DFT results

## CeNi₂B₂C [I4/mmm]
r²SCAN results
G-modulus: 68.5 GPa
Young's modulus E: 182 GPa
negative ratio of transverse to axial strain: 0.33
ρ_calc: 7.25 g cm⁻³
bulk modulus (K): 181 GPa
A_U: 0.78

## L21 Cu₂TiAl
r²SCAN results
G-modulus: 67 GPa
Young's modulus E: 175 GPa

## Zr₈C₄O₃ [R3̄m]
LDA results
G-modulus: 124 GPa
Young's modulus E: 312 GPa

## CaPt₂ZnGa [I4̄m2]
r²SCAN results
G-modulus: 23.2 GPa
Young's modulus E: 65.0 GPa
negative ratio of transverse to axial strain: 0.40
ρ_calc: 10 g cm⁻³
bulk modulus (K): 101 GPa
A_U: 0.35

## Sr₅Fe₄MoO₁₅ [C2/m]
r2SCAN+U results
G-modulus: 86.1 GPa
Young's modulus E: 219 GPa
negative ratio of transverse to axial strain: 0.27
ρ_calc: 5.56 g cm⁻³
bulk modulus (K): 161 GPa
A_U: 0.25

## MgNi₂H₃ [Cmce]
r²SCAN results
G-modulus: 63.3 GPa
Young's modulus E: 163 GPa
negative ratio of transverse to axial strain: 0.29
ρ_calc: 5.30 g cm⁻³
bulk modulus (K): 126 GPa
A_U: 0.19

## SrCo₂Ga [P6₃/mmc]
r²SCAN results
G-modulus: 29.0 GPa
Young's modulus E: 76.8 GPa
negative ratio of transverse to axial strain: 0.33
ρ_calc: 5.62 g cm⁻³
bulk modulus (K): 69.0 GPa
A_U: 8.0

## BeNiO₂ [P3m1]
r2SCAN+U results
G-modulus: 84 GPa
Young's modulus E: 219 GPa

## Hf₄CN [Imma]
r²SCAN results
G-modulus: 47.7 GPa
Young's modulus E: 130 GPa
negative ratio of transverse to axial strain: 0.37
ρ_calc: 12.9 g cm⁻³
bulk modulus (K): 163 GPa
A_U: 11

## NaTi4Ta5C8Sb2 [R-3m]
r²SCAN results
G-modulus: 98 GPa
Young's modulus E: 249 GPa

## Ir5CuGa4 [P4/mmm]
r²SCAN results
G-modulus: 92.2 GPa
Young's modulus E: 246 GPa
negative ratio of transverse to axial strain: 0.33
ρ_calc: 15.9 g cm⁻³
bulk modulus (K): 247 GPa
A_U: 0.02

## NaFe₂(HPO₄)(PO₄) [P1̄]
r2SCAN+U results
G-modulus: 14.1 GPa
Young's modulus E: 37.8 GPa
negative ratio of transverse to axial strain: 0.34
ρ_calc: 2.94 g cm⁻³
bulk modulus (K): 35.4 GPa
A_U: 1.8

## SmAgIn2 [P4/mmm]
r²SCAN results
G-modulus: 33 GPa
Young's modulus E: 85 GPa

## Sr₂AgGa₃Al₄ [P4̄m2]
r²SCAN results
G-modulus: 37.5 GPa
Young's modulus E: 93.6 GPa
negative ratio of transverse to axial strain: 0.25
ρ_calc: 4.70 g cm⁻³
bulk modulus (K): 61.7 GPa
A_U: 0.07

## Mn2TiO6 [C2/m]
r2SCAN+U results
G-modulus: 81 GPa
Young's modulus E: 212 GPa

## LiMg₃Ti₂B₁₂ [P6mm]
r²SCAN results
G-modulus: 139 GPa
Young's modulus E: 323 GPa